{"formula": "GdKTe6Th", "sg": "Amm2", "xc": "DFT-r2SCAN", "net moment [μB/formula unit]": 0.00}
{"formula": "CaCu3Ge4O12", "sg": "Im-3", "xc": "DFT-r2SCAN", "total spin moment per formula unit [μB]": 3.0}
{"formula": "LaMnAlO4", "sg": "Pca21", "xc": "r2SCAN+U", "total spin moment [μB/formula unit]": 0.00}
{"formula": "InN4SbZn2", "sg": "I-4", "xc": "DFT-r2SCAN", "total spin moment [μB per formula unit]": 0.00}
{"formula": "CrHfMo", "sg": "Imma", "xc": "DFT-r2SCAN", "total spin moment per formula unit [μB]": 0.00}
{"formula": "Cd30InRuSe8Te24", "sg": "Cmm2", "xc": "r2SCAN+rVV10", "remark": "the magnetic order is undecided", "total magnetic moment per formula unit [μB]": 0.00}
{"formula": "LiY", "sg": "P21/m", "xc": "DFT-r2SCAN", "remark": "the magnetic order is undecided", "magnetic moment per formula unit [μB]": 0.29}
{"formula": "CdN4Zr6", "sg": "Cmcm", "xc": "r2SCAN+rVV10", "total spin moment per formula unit [μB]": 0.00}
{"formula": "BiCu2O6P", "sg": "Pnma", "xc": "r2SCAN+rVV10", "total magnetic moment [μB/formula unit]": 0.00}
{"formula": "BiEu2InO7", "sg": "Imma", "xc": "DFT-r2SCAN", "total magnetic moment per formula unit [μB]": 12.00}
{"formula": "BaCoO6PbU", "sg": "P4/nmm", "xc": "DFT-r2SCAN", "remark": "doubtful; another spin order may be lower", "magnetic moment [μB/formula unit]": 3.01}
{"formula": "Ga4GeSb2Se", "sg": "I-42m", "xc": "r2SCAN+rVV10", "total magnetic moment [μB per formula unit]": 0.00}
{"formula": "LuCu6N8", "sg": "Fm-3m", "xc": "PBEsol+SOC", "remark": "doubtful: the run may have ended in a false, metastable or unconverged electronic or spin state", "total magnetic moment per formula unit [μB]": 0.00}
{"formula": "AlRe", "sg": "P4/nmm", "xc": "DFT-PBE", "magnetic moment per formula unit [μB]": 0.00}
{"formula": "Co3CuN", "sg": "Pm-3m", "xc": "DFT-r2SCAN", "magnetic moment per formula unit [μB]": 4.93}
{"formula": "Cu3Nb7O19", "sg": "R-3c", "xc": "r2SCAN+U", "net magnetic moment [μB per formula unit]": 0.00}